First-principles data

DFT-HSE06 predicts that orthorhombic Ta₂Pd₂GeSi in Pmc2₁ has a conventional cell volume of 183.3 Å³ and a number of atoms in the cell of 12.